Calculated properties

Ba2IrH5 [I4mm, #107] by HSE06 with spin-orbit coupling => spin splitting at the conduction edge in HSE06 0.000 meV, band gap with spin-orbit coupling in HSE06 0.79 eV, spin splitting at the valence edge in HSE06 54 meV, excess of the least direct gap over the band gap with spin-orbit coupling in HSE06 0.00 eV, valley splitting of the valence edge in HSE06 54 meV